* zinc-blende ZnO, conduction-band electrons: HSE06+SOC Seebeck coefficient at 600 K (doping 1e+18 per cm³) -404 μV/K, Seebeck coefficient at 600 K (doping 1e+19 per cm³) -213 μV/K, Seebeck coefficient at 600 K (doping 1e+20 per cm³) -71 μV/K
* delafossite LaCuO2 (R-3m), (0001) in-plane biaxial strain of +1.2%: r²SCAN theoretical smallest direct gap 2.666 eV
* Cu2CrTi3S8 (R-3m): r²SCAN (remark: metallic, and in good metals electrons carry most of the heat) bulk over shear modulus 2.30, longitudinal sound speed 6.28 km/s, transverse sound speed 3.29 km/s, mean sound speed 3.68 km/s, Debye temperature 421 K, minimum lattice thermal conductivity 1.1 W/(m K)
* MgSe2O6F2 (P-3): r²SCAN+rVV10 field gradient Vzz (O) 18.3 ×10²¹ V/m², field gradient's asymmetry (O) 0.11, quadrupole coupling size (O) 11.3 MHz, highest NQR line (O) 3.39 MHz, field gradient Vzz (F) 24.3 ×10²¹ V/m², field gradient's asymmetry (F) 0.00
* EuIr2Si2 (I4/mmm): r²SCAN energy of formation -1.1 eV/atom
* Ru2GaGe (Fm-3m): GGA-PBEsol (remark: without LO-TO splitting) top optical phonon 222 cm-1
* Ba5SeS4 (Immm), at 600 K: r²SCAN+rVV10 lattice thermal conductivity 2.6 W/(m K), isotopically pure lattice thermal conductivity 2.6 W/(m K), lattice thermal conductivity in 100 nm grains 1.7 W/(m K), lattice thermal diffusivity 2.1 mm²/s, isochoric heat capacity 1.23 MJ/(m³ K), heat capacity weighted anharmonic linewidth percent of frequency 5.8
* FeGa2Se4 (P-42m): r²SCAN mean on site force constant (Fe) 121 N/m, mean on site force constant (Ga) 149 N/m, mean on site force constant (Se) 128 N/m
* InSiSe3 (C2/m), (001) face, Se-terminated, with Si beneath: r²SCAN+rVV10 surface energy 0.1 J/m2
* Ba2MgAu6Si (R-3m): r²SCAN field gradient Vzz (Ba) -2.96 ×10²¹ V/m², field gradient's asymmetry (Ba) 0.00, quadrupole coupling size (Ba) 16.9 MHz, highest NQR line (Ba) 8.46 MHz, field gradient Vzz (Mg) -2.58 ×10²¹ V/m², field gradient's asymmetry (Mg) 0.00
* CuAuAl2Te4 (I-4), temperature: 300, bands: hse06, carriers: electrons, doping: 19: AMSET without the carriers' screening of phonons (r²SCAN's bands fitted to HSE06's, with spin-orbit coupling) Seebeck coefficient with 10¹⁹ electrons per cm³ at 300 K by AMSET -98 μV/K
* Zn6GaAl12 (R-3): r²SCAN permittivity at 633 nm (ε1) -40, permittivity at 633 nm (ε2) 39
* BaMgSiO4 (P6_3): r²SCAN (remark: signs depend on the cell's orientation) second-harmonic coefficient (d33) 1.31 pm/V, second-harmonic coefficient (d31) -0.76 pm/V
* K2Zn(SeO3)2 (R-3m): r²SCAN field gradient Vzz (K) -1.29 ×10²¹ V/m², field gradient's asymmetry (K) 0.00, quadrupole coupling size (K) 1.88 MHz, highest NQR line (K) 0.941 MHz, field gradient Vzz (Zn) -0.55 ×10²¹ V/m², field gradient's asymmetry (Zn) 0.00
* Rb4Co2S5 (P-1): r²SCAN+rVV10 theoretical least direct gap 0.38 eV
* Mn3Fe8Si5 (Pm-3m), neutral vacant Si site (site 2 of 3), 32-atom simulation cell: PBEsol+DMFT largest lasting moment of a d shell in the paramagnet 2.520 μB, largest instantaneous moment of a d shell 2.912 μB
* MgH2P2O7 (C2/c): r²SCAN energy of formation -2.2 eV/atom
* ordered HgSe0.6Te0.4 (Imm2): r²SCAN lowest optical phonon at the zone centre (negative if imaginary) 13.65 cm⁻¹
* SrTe2O5 (P2_1/c): HSE theoretical least direct gap 4.89 eV, theoretical band gap with spin-orbit coupling 4.88 eV, theoretical least direct gap with spin-orbit coupling 4.88 eV
* Fe5Ga (Cmmm): r²SCAN energy of formation -0.1 eV/atom
* AgNiCoO4 (P2_1), temperature: 300: HSE lattice thermal conductivity along c at 300 K by the Boltzmann equation in HSE06 61.14 W/(m K)
* Ag2InGaTe4 (I-4): an optimally tuned hybrid (PBE-based) tuned share of exact exchange at short range 30.5 %, spread of the Wannier function that it's tuned on 3.31 Å²
* CaCu2O4 (I4_1/a), (101) face: r²SCAN (remark: may be polar) surface energy 1.6 J/m2
* Rb3BaZn2F9 (P-3m1): r²SCAN shifted to the HSE06 gap refractive index at 589 nm (across c) 1.48, refractive index at 589 nm (along c) 1.49
* TiNbSnC (P-6m2): PET-OMat-S (machine-learned potential) elastic constant C44 99.98 GPa, Poisson's ratio (Hill average) 0.251, longitudinal speed of sound in a polycrystal 6.003 km/s, transverse speed of sound in a polycrystal 3.460 km/s, elastic Debye temperature 458.7 K
* La2Ga4Al3 (Cmce): r²SCAN electrons per atom (filled shells, La 5d) 2.3, band centre from the Fermi level (filled shells, La 5d) -2.27 eV, electrons per atom (filled shells, La 4f) 0.2, band centre from the Fermi level (filled shells, La 4f) -1.48 eV, electrons per atom (filled shells, Ga 4s) 1.1, band centre from the Fermi level (filled shells, Ga 4s) -6.11 eV
* Sn3WO6 (C2/c): r²SCAN+rVV10 gap slope with pressure -95.7 meV/GPa, theoretical gap slope with log volume 3.05 eV, theoretical least direct gap slope with log volume 2.87 eV, hydrostatic bulk modulus 31.9 GPa
* YScMg3 (P-1): r²SCAN mean Bader charge (Y) 0.86 e, mean Bader charge (Sc) 0.12 e, mean Bader charge (Mg) -0.32 e
* Bi6SeO12 (R-3): r²SCAN theoretical band gap 2.3 eV
* ScZrTe3 (C2/m): r²SCAN+rVV10 electrons per atom (filled shells, Sc 3d) 1.8, band centre from the Fermi level (filled shells, Sc 3d) -2.97 eV, electrons per atom (filled shells, Zr 4d) 3.0, band centre from the Fermi level (filled shells, Zr 4d) -3.13 eV, electrons per atom (filled shells, Te 5s) 1.7, band centre from the Fermi level (filled shells, Te 5s) -11.84 eV
* Ca4LaIr (I4/m), wavelength: 633, thickness: 10: PBEsol, for the best-conducting or the mean polarisation (remark: above a zero of ε1 at 0.68 eV that is too damped to count) energy of the lowest plasmon for the best-conducting or the mean polarisation 10.09 eV
* MgAl2Si2 (P-3m1), conduction-band electrons: HSE06+SOC Seebeck coefficient at 600 K (doping 1e+18 per cm³) -30 μV/K, Seebeck coefficient at 600 K (doping 1e+19 per cm³) -30 μV/K, Seebeck coefficient at 600 K (doping 1e+20 per cm³) -37 μV/K, Seebeck coefficient at 600 K (doping 1e+21 per cm³) -61 μV/K